| crystal | symmetry | case | theory | thermopower of the undoped material at 900 K with DOS-proportional scattering [μV K⁻¹] |
|---|---|---|---|---|
| AgGa$_3$Sb$_2$Te$_2$ | P$\bar{4}$m2 | temperature: 900, bands: hse06 | Boltzmann transport with scattering in proportion to the density of states (r2SCAN's bands fitted to HSE06's, with spin-orbit coupling) | -214 |